DFT results

Ca$_{2}$WMoO$_{6}$ (P2$_{1}$/c, #14)
functional: r²SCAN+U
maximum local spin magnetic moment μ$_{spin}$ within a sphere: 1.69 μ_B
altermagnetic stabilisation energy, min E$_{other}$ − min E$_{AM}$: -3.3 meV per magnetic atom

CaY$_{2}$Co (P4/mmm, #123)
functional: r²SCAN
maximum local spin magnetic moment μ$_{spin}$ within a sphere: 1.52 μ_B

BaFe2Nb4O14 (P-1)
functional: r²SCAN+U
maximum local spin magnetic moment μ$_{spin}$ within a sphere: 4.01 μ_B

MnFe (Imma, #74)
functional: r²SCAN
maximum local spin magnetic moment μ$_{spin}$ within a sphere: 3.41 μ_B

MoMnGe (I4/mmm)
functional: r²SCAN
maximum local spin magnetic moment μ$_{spin}$ within a sphere: 3.11 μ_B
altermagnetic stabilisation energy, min E$_{other}$ − min E$_{AM}$: -16 meV per magnetic atom

Zr$_{2}$Co$_{12}$B$_{7}$ (P$\bar{6}$, #174)
functional: r²SCAN
maximum local spin magnetic moment μ$_{spin}$ within a sphere: 0.91 μ_B

RbLiNp$_{2}$S$_{4}$ (Cmcm, #63)
functional: r²SCAN
maximum local spin magnetic moment μ$_{spin}$ within a sphere: 3.66 μ_B
splitting between spin-up and spin-down bands averaged over the top 1 eV of filled states: 0.001 eV
mean spin-splitting energy over the first 1 eV of the unoccupied bands: 0.003 eV
altermagnetic stabilisation energy, min E$_{other}$ − min E$_{AM}$: -1.9 meV per magnetic atom

ScTi$_{2}$Ga$_{2}$ (P4/mbm, #127)
functional: r²SCAN
maximum local spin magnetic moment μ$_{spin}$ within a sphere: 1.00 μ_B
altermagnetic stabilisation energy, min E$_{other}$ − min E$_{AM}$: -30 meV per magnetic atom

CaMn$_{2}$O$_{4}$ (P$\bar{1}$, #2)
functional: r²SCAN+U
maximum local spin magnetic moment μ$_{spin}$ within a sphere: 3.27 μ_B
experiment: CaMn2O4 (orthorhombic, Pbcm): ordered moment 3.6 μB (for Mn, 4.2 K)

Cu$_{2}$InF$_{8}$ (C2/m, #12)
functional: r²SCAN
maximum local spin magnetic moment μ$_{spin}$ within a sphere: 1.02 μ_B

Sr$_{6}$MgRu$_{2}$O$_{12}$ (C2/m, #12)
functional: r²SCAN
maximum local spin magnetic moment μ$_{spin}$ within a sphere: 1.40 μ_B

Sr$_{2}$MnPd$_{3}$As$_{4}$ (P$\bar{4}$m2, #115)
functional: r²SCAN
maximum local spin magnetic moment μ$_{spin}$ within a sphere: 4.02 μ_B